Calculated properties

With r2SCAN meta-GGA, we obtain for SrNH (strontium imide) (Pnma) an average Bader charge of Sr of 1.49 e, an average Bader charge of N of -1.68 e and an average Bader charge of H of 0.19 e.
Calculations on p-type carriers in Ca3BiP (Pnma) with r²SCAN + SOC (remark: The undoped crystal's own electrons and holes change the coefficient by 10 μV/K or more up to 10¹⁸ per cm³ at 900 K, and the second set's often at heavier doping and lower temperature too. Those values hang on the gap, and on giving electrons and holes the same relaxation time. r2SCAN usually makes a gap too narrow) yield a highest power factor normalised by the relaxation time at room temperature with a Seebeck coefficient of magnitude no less than 100 microvolts per K of 3.7 ×10¹⁰ W/(m K² s).
With HSE06+D3(BJ), we obtain for MoSSe (Cm) a minimum optical phonon frequency ω_min at the Γ point (imaginary modes negative) of 129.6 cm^-1.
Calculations on a random solid solution of AlTa0.35Nb0.65O4 (C2/m) with r2SCAN meta-GGA yield a V/N of 12 Å3/atom.